Calculated properties

1. CaNiIn5 [P4/mmm]: revTPSS energy of formation -0.26 eV/atom